crystal  symmetry  functional  lowest optical phonon at the zone centre (negative if imaginary) [cm⁻¹]  electron-phonon coupling constant λ  electrons' mean free path at 300 K [nm]
Al3Cu2Rh  #65  PBEsol  74.75  0.255  18.52